| formula | space group | system | method | remark | result |
|---|---|---|---|---|---|
| La3In2Al | P-3m1 | - | DFT (r2SCAN) | - | average La Bader charge 1.16 e; average In Bader charge -1.16 e; average Al Bader charge -1.17 e |
| ZrHfO$_{4}$ | Pc | complex formed by a hafnium vacancy and a tantalum dopant on a hafnium site (VHf–TaHf), atomically ordered alloy | hybrid DFT (HSE06) | the host may rearrange around Ta_Hf–v_Hf(+1) | M$_{tot}$ (q = +1) 0 Bohr magnetons |
| V6Mo5Al | Immm | - | DFT (r2SCAN) | - | G 76 GPa; Young's modulus 205 GPa |
| tetragonal AuPd$_{2}$La | P4/mmm | - | DFT (r2SCAN) | - | ħω_p 3.82 eV; RMS Fermi velocity 6.90 ×10⁵ m/s; λ × ρ$_{0}$ 25.6 ×10⁻¹⁶ Ω m²; minimum plasma frequency 3.82 eV; maximum plasma frequency 3.84 eV; best-axis ρλ 25.3 ×10⁻¹⁶ Ω m² |
| orthorhombic BeCdSe$_{2}$ | Pna2$_{1}$ | - | hybrid DFT (HSE06) | - | calculated band-gap energy 2.8 eV |
| hexagonal Ga$_{6}$Y$_{2}$Ca | P6/mmm | - | DFT (r2SCAN) | - | absorption cross section per unit volume of a small sphere in water from 400 to 700 nm 16 μm²/μm³; absorption cross section per unit volume of a small sphere in water from 700 to 1350 nm 7.2 μm²/μm³ |
| rhombohedral Li$_{2}$BrCl | R$\bar{3}$m | - | DFT (r2SCAN) | - | net magnetization 0.0 μB/atom |
| tetragonal Zn$_{2}$Pt$_{2}$Ba | I4/mmm | - | HISS | - | calculated band-gap energy 0.0 eV |
| cubic AuNi$_{4}$Sc | F$\bar{4}$3m | - | DFT (r2SCAN) | - | magnetic moment at the Sc site -0.10 Bohr magnetons; magnetic moment at the Ni site 0.38 Bohr magnetons |
| Ba2RuO5 | P4/mmm | - | DFT (r2SCAN) | - | volume 17 Å3/atom |
| La8CoRh2Pt | P2/m | - | DFT (r2SCAN) | - | magnetic polarization J 0.003 T; Fermi-level spin polarization -7 % |
| triclinic CaAsP$_{2}$ | P$\bar{1}$ | T/K = 300 | DFT (r2SCAN) | - | lattice thermal conductivity 4.1 W/m-K; isotopically pure lattice thermal conductivity 4.2 W/m-K; lattice thermal conductivity at a grain size of 100 nm 2.8 W/m-K; thermal diffusivity of the lattice 2.4 mm²/s; isochoric heat capacity Cv 1.74 MJ/(m³ K); C$_{v}$-weighted anharmonic phonon linewidth as % of frequency 1.3 |
| orthorhombic In$_{3}$ScO$_{6}$ | Pmn2$_{1}$ | - | DFT (r2SCAN) | - | volume 11 Å3/atom |
| Rb6OSe2 | P-3m1 | - | hybrid DFT (HSE06) | - | a-axis lattice constant 7.726 Å; c 5.853 Å; ρ$_{calc}$ 3.769 g/cm^3; nearest-neighbor distance averaged over all atoms 2.894 Å |
| Ti2Fe2Rh2InGa | P-4m2 | - | DFT (r2SCAN) | - | bulk modulus K 160 GPa |
| NbAlB4 | P6/mmm | - | DFT (r2SCAN) | - | interband contribution to ε$_{2}$ at 3 eV 21; interband contribution to ε$_{2}$ at 5 eV 10 |
| Tm on Ga2AsSb(001) | - | - | r²SCAN with HSE06 band edges | this method failed a lab check: a barrier's change between two contacts on one III–V crystal; this method failed a lab check: a barrier's change between two nitrides or other such compounds on Si or Ge; 4f levels left out | barrier height Φ$_{Bn}$ -0.173 eV; barrier height Φ$_{Bp}$ 0.584 eV |
| monoclinic Ca$_{5}$P$_{8}$ | C2/m | sulfur dopant on a phosphorus site (SP), Wyckoff site 4i, x = 0.28, y = 0, z = 0.74 | hybrid DFT (HSE06) | - | charge-state transition level (+1/-1) referenced to the VBM 1.43 eV; charge-state transition level (+1/-1) under the CBM 0.45 eV |
| tetragonal Zn$_{3}$Au$_{4}$Sr$_{2}$Ge | P$\bar{4}$m2 | - | DFT (r2SCAN) | - | G 18.4 GPa; Young's modulus 51.0 GPa; lateral contraction ratio ν 0.39; ρ$_{calc}$ 9.62 g/cm^3; incompressibility K 77.1 GPa; elastic anisotropy (universal index) 1.3 |
| Tl2CoF4 | I4/mmm | (001) surface | DFT (r2SCAN) | - | surface energy per unit area 0.1 J m⁻² |
| monoclinic Sc$_{6}$O$_{5}$ | C2/m | - | DFT (r2SCAN) | - | elastic stiffness C44 72.8 GPa; elastic stiffness C55 89.9 GPa; elastic stiffness C66 82.8 GPa; elastic stiffness C15 4.7 GPa; elastic stiffness C25 -2.4 GPa; elastic stiffness C35 1.5 GPa |
| cubic Ga$_{4}$Ni$_{4}$Ca$_{3}$ | I$\bar{4}$3m | - | DFT (r2SCAN) | - | net magnetization 0.0 μB/atom |
| monoclinic CrFeTe$_{4}$ | P2/m | - | r²SCAN+rVV10 | - | N(E$_{F}$) including spin-orbit coupling 0.34 per eV per atom |
| PdFe2B | Cmcm | - | DFT-PBEsol | - | ρ$_{calc}$ 9.084 g/cm^3; nearest-neighbor distance averaged over all atoms 2.143 Å; a-axis lattice constant 3.051 Å; cell length b 8.250 Å; c 6.650 Å; avg. NN distance at the Fe site (2 neighbors) 2.099 Å |
| tetragonal CuMoTi | P4/nmm | - | DFT (r2SCAN) | - | a-axis lattice constant 3.136 Å; c 8.829 Å; ρ$_{calc}$ 7.931 g/cm^3; nearest-neighbor distance averaged over all atoms 2.623 Å; smallest first-neighbour distance of titanium 2.631 Å; distance from Ti to its farthest first-shell neighbor 2.739 Å |
| SnHg2Be3Se6 | C2 | - | DFT-PBEsol | - | m$_{e}$* 0.39 m_e |
| Ga4SnSb2Se | I-42m | holes | HSE06+SOC | - | thermopower S with 1e+18 carriers/cm³ at 300 K 391 μV K⁻¹; thermopower S with 1e+19 carriers/cm³ at 300 K 214 μV K⁻¹; thermopower S with 1e+20 carriers/cm³ at 300 K 90 μV K⁻¹; thermopower S with 1e+21 carriers/cm³ at 300 K 37 μV K⁻¹ |
| a-As$_{33}$S$_{24}$Se$_{43}$ | - | - | r²SCAN+rVV10 | a learned potential made the glass | optical relative permittivity ε$_{opt}$ 7.28; static dielectric constant ε$_{0}$ 11.2 |
| orthorhombic GaSCl | Pmn2$_{1}$ | T/K = 300 | r²SCAN+rVV10 | - | cubic force at classical thermal amplitudes (% of harmonic) 18; percentage share of four-phonon interactions in the scattering of heat-conducting phonons 24; tunnelling contribution as a percentage of thermal conductivity 2 |
| P63/mmc MoS2(0001) on C2/m Y2Si2O7(110) | - | - | r²SCAN+rVV10 with HSE06 band edges | - | barrier height for holes going from MoS$_{2}$ to Y$_{2}$Si$_{2}$O$_{7}$ 2.01 eV; barrier height for electrons going from Y$_{2}$Si$_{2}$O$_{7}$ to MoS$_{2}$ -3.16 eV |
| Nb4Ru | I4/m | - | optPBE-vdW | - | electronic density of states near the Fermi level (within about 0.2 eV) 0.689 states/eV per atom |
| monoclinic HgCdMg$_{2}$Se$_{4}$ | Pm | biaxially strained by +1.5% in the (100) plane, cell otherwise fixed | DFT (r2SCAN) | without LO-TO splitting | maximum zone-center phonon frequency (no LO-TO splitting) 287 1/cm |